Calculated properties

compound, method, remark, result
glassy Zr-Sc-Al-Nb-O (cation ratio Zr:Sc:Al:Nb = 66:22:6:6), r2SCAN+rVV10, a learned potential made the glass, average BEC of Al 3.12 e; average BEC of Nb 5.88 e; average BEC of O -2.53 e; average BEC of Sc 3.90 e; average BEC of Zr 5.17 e
glassy (Hf0.78Si0.22)O2, r2SCAN+rVV10, a learned potential made the glass, average BEC of Hf 4.85 e; average BEC of O -2.29 e; average BEC of Si 3.57 e
amorphous Ge28Sb16Te29Se27, r2SCAN+rVV10, a learned potential made the glass, average BEC of Ge 2.24 e; average BEC of Sb 2.76 e; average BEC of Se -2.10 e; average BEC of Te -1.67 e
amorphous Sb12Ge7Se81, r2SCAN+rVV10, a learned potential made the glass, average BEC of Ge 2.40 e; average BEC of Sb 2.92 e; average BEC of Se -0.64 e
"glassy S-Ge-Se-Sb (22 at.% Ge, 21 at.% Se and 13 at.% Sb, balance S)", r2SCAN+rVV10, a learned potential made the glass, average BEC of Ge 2.61 e; average BEC of S -1.50 e; average BEC of Sb 2.55 e; average BEC of Se -1.18 e
glassy Al-Hf-Sc-Ta-O (cation ratio Al:Hf:Sc:Ta = 38:32:16:14), r2SCAN+rVV10, a learned potential made the glass, average BEC of Al 3.01 e; average BEC of Hf 4.85 e; average BEC of O -2.27 e; average BEC of Sc 3.83 e; average BEC of Ta 5.57 e
glassy Hf-Si-Al-O (cation ratio Hf:Si:Al = 74:19:7), r2SCAN+rVV10, a learned potential made the glass, average BEC of Al 2.98 e; average BEC of Hf 4.80 e; average BEC of O -2.25 e; average BEC of Si 3.54 e
amorphous Hf85Si10Al5 oxide, r2SCAN+rVV10, a learned potential made the glass, average BEC of Al 3.09 e; average BEC of Hf 4.95 e; average BEC of O -2.39 e; average BEC of Si 3.59 e
glassy Sn-Zn-Si-In-O (cation ratio Sn:Zn:Si:In = 53:22:15:10), r2SCAN+rVV10, a learned potential made the glass, average BEC of In 3.34 e; average BEC of O -2.00 e; average BEC of Si 3.42 e; average BEC of Sn 3.99 e; average BEC of Zn 2.22 e
amorphous La59Si30Al11 oxide, r2SCAN+rVV10, a learned potential made the glass, average BEC of Al 2.70 e; average BEC of La 4.01 e; average BEC of O -2.19 e; average BEC of Si 3.11 e
glassy Ta-Ti-O (cation ratio Ta:Ti = 91:9), r2SCAN+rVV10, a learned potential made the glass, average BEC of O -2.55 e; average BEC of Ta 6.35 e; average BEC of Ti 5.22 e
amorphous H50Si30N20 at 1.970 g/cm³, r2SCAN+rVV10, a learned potential made the glass, average BEC of H -0.44 e; average BEC of N -2.41 e; average BEC of Si 2.33 e
amorphous Si90B10 oxynitride with 5% N, r2SCAN+rVV10, a learned potential made the glass, average BEC of B 2.18 e; average BEC of N -1.90 e; average BEC of O -1.63 e; average BEC of Si 3.23 e
"glassy Se-Ge-Sb-S (24 at.% Ge, 19 at.% Sb and 13 at.% S, balance Se)", r2SCAN+rVV10, a learned potential made the glass, average BEC of Ge 2.33 e; average BEC of S -1.88 e; average BEC of Sb 2.38 e; average BEC of Se -1.71 e
glassy Si29.7Mg7.9O52.4N10, r2SCAN+rVV10, a learned potential made the glass, average BEC of Mg 2.03 e; average BEC of N -2.01 e; average BEC of O -1.71 e; average BEC of Si 3.15 e
amorphous Hf67Zr25Zn8 oxide, r2SCAN+rVV10, a learned potential made the glass, average BEC of Hf 4.97 e; average BEC of O -2.51 e; average BEC of Zn 2.27 e; average BEC of Zr 5.19 e
amorphous Zr51Ti49 oxide, r2SCAN+rVV10, a learned potential made the glass, average BEC of O -2.61 e; average BEC of Ti 5.02 e; average BEC of Zr 5.42 e
glassy Sn-W-Ge-O (cation ratio Sn:W:Ge = 66:18:16), r2SCAN+rVV10, a learned potential made the glass, average BEC of Ge 3.64 e; average BEC of O -1.95 e; average BEC of Sn 4.16 e; average BEC of W 5.36 e
glassy Sn-Mg-Si-O (cation ratio Sn:Mg:Si = 66:25:9), r2SCAN+rVV10, a learned potential made the glass, average BEC of Mg 2.16 e; average BEC of O -1.99 e; average BEC of Si 3.34 e; average BEC of Sn 4.00 e
amorphous B63Al37 oxynitride with 24% N, r2SCAN+rVV10, a learned potential made the glass, average BEC of Al 2.79 e; average BEC of B 2.14 e; average BEC of N -1.97 e; average BEC of O -1.72 e
amorphous Hf71Al29 oxynitride with 10% N, r2SCAN+rVV10, a learned potential made the glass, average BEC of Al 3.01 e; average BEC of Hf 4.87 e; average BEC of N -2.97 e; average BEC of O -2.39 e
amorphous Si50K30B20 oxide, r2SCAN+rVV10, a learned potential made the glass; the cells have voids, average BEC of B 1.92 e; average BEC of K 1.17 e; average BEC of O -1.54 e; average BEC of Si 3.02 e
glassy Si26.8B12O40.4N20.8, r2SCAN+rVV10, a learned potential made the glass; the cells have voids, average BEC of B 2.04 e; average BEC of N -2.00 e; average BEC of O -1.71 e; average BEC of Si 3.22 e
"glassy Ge-Se-Si (33 at.% Se and 27 at.% Si, balance Ge)", r2SCAN+rVV10, a learned potential made the glass, average BEC of Ge 0.83 e; average BEC of Se -1.85 e; average BEC of Si 0.99 e
amorphous Si85P15 oxide, r2SCAN+rVV10, a learned potential made the glass; the cells have voids, average BEC of O -1.58 e; average BEC of P 3.40 e; average BEC of Si 3.26 e
glassy Si15.9Ba14.7B11.3O47N11, r2SCAN+rVV10, a learned potential made the glass, average BEC of B 1.94 e; average BEC of Ba 2.64 e; average BEC of N -2.10 e; average BEC of O -1.85 e; average BEC of Si 3.11 e
glassy Al-Si-La-O (cation ratio Al:Si:La = 59:22:19), r2SCAN+rVV10, a learned potential made the glass, average BEC of Al 2.70 e; average BEC of La 3.92 e; average BEC of O -1.88 e; average BEC of Si 3.13 e
glassy Si-Ba-O (cation ratio Si:Ba = 91:9), r2SCAN+rVV10, a learned potential made the glass, average BEC of Ba 2.56 e; average BEC of O -1.64 e; average BEC of Si 3.20 e
glassy Al-Ge-O (cation ratio Al:Ge = 50:50), r2SCAN+rVV10, a learned potential made the glass, average BEC of Al 2.86 e; average BEC of Ge 3.37 e; average BEC of O -1.78 e